formula, symmetry, case, method, remark, result
TbSF, P4/nmm, Mg replacing Tb (Mg_Tb), r2SCAN with HSE06 band edges, further charges may be stable; 4f levels left out, (0/-) thermodynamic transition level above the valence band edge 0.45 eV; (0/-) thermodynamic transition level below the conduction band edge 1.73 eV
KLiSnAs2 (potassium lithium tin arsenide), C2/m, -, r2SCAN+rVV10, -, E(VB) − E(VB−1) 0.26 eV
LaAlSeS, Pm, -1.6% biaxial strain in the (001) plane, HSE, -, calculated band gap 0.6 eV
MgCrF5 (magnesium chromium fluoride), P2_1/c, -, r2SCAN+U, -, B0 55 GPa
C10H10N2O6, P2_1/c, -, r2SCAN+rVV10, -, Vzz(N) -6.84 ×10²¹ V/m²; N-site field-gradient asymmetry parameter 0.40; absolute value of eQV_zz/h at the nitrogen nucleus 3.38 MHz; maximum nitrogen nuclear quadrupole resonance (NQR) frequency 2.87 MHz
C28H30MnN4O8, P-1, -, r2SCAN+rVV10 shifted to the HSE06 gap, -, direct optical absorption onset E_onset at 1 μm⁻¹ 3.58 eV; calculated excess of the optical onset over the energy gap 0.81 eV; direct optical absorption onset E_onset at 10 μm⁻¹ 5.68 eV; direct-transition absorption coefficient α(589 nm) 0.00 per μm; ideal PCE at 0.5 μm absorber thickness (direct transitions only) 1.4 %
HfSe2Br2, P-1, -, RS-DDH, -, calculated band gap 2.6 eV
LiI7 (lithium iodide), P-1, -, r2SCAN+rVV10, -, cohesive energy 1.78 eV atom⁻¹; theoretical density 4.51 g cm⁻³; energy of formation including the spin-orbit interaction -0.302 eV atom⁻¹
Ag2NiAlF7 (silver nickel aluminum fluoride), Imma, -, r2SCAN+U, -, modulus of rigidity 30.0 GPa; modulus of elasticity in tension 80.8 GPa; negative ratio of transverse to axial strain 0.35; theoretical density 5.26 g cm⁻³; incompressibility K 86.8 GPa; elastic anisotropy (universal index) 0.31
NaRhF4 (sodium rhodium fluoride), P2_1/c, -, r²SCAN, -, formation energy -2.2 eV atom⁻¹
Zr2Ti4In3 intermetallic, C2/m, -, r²SCAN, -, shortest In–In distance 2.89 angstrom; shortest Ti–Ti distance 2.91 angstrom; NN Zr–In separation 2.95 angstrom
K3AgAl4O8 (potassium silver aluminum oxide), P2_1/c, (010) facet, r2SCAN+rVV10, perhaps lowered by a distortion, surface energy per unit area 1.5 J/m²
74SiO2-26TeO2 glass (mol%), -, -, r2SCAN+rVV10, a learned potential made the glass, mass per unit volume 3.27 g cm⁻³
cubic yttrium(III) oxide, -, C replacing O (C_O), DD-RSH-CAM, further charges may be stable, (4+/2+) thermodynamic transition level above the valence band edge 3.70 eV; (4+/2+) thermodynamic transition level below the conduction band edge 3.35 eV; (2+/0) thermodynamic transition level above the valence band edge 4.17 eV; (2+/0) thermodynamic transition level below the conduction band edge 2.89 eV; (0/-) thermodynamic transition level above the valence band edge 4.63 eV; (0/-) thermodynamic transition level below the conduction band edge 2.43 eV
MgMnPt2 intermetallic, P4/mmm, -, r²SCAN, -, Mn 3d partial density of states at the Fermi level per eV per Mn atom 0.17; Pt 5d partial density of states at the Fermi level per eV per Pt atom 0.14
Sc6CN2S3, C2/m, -, r²SCAN, -, perceptual lightness L* 56; a* (CIELAB colour) -8; b* -8; CIELAB chroma C* 12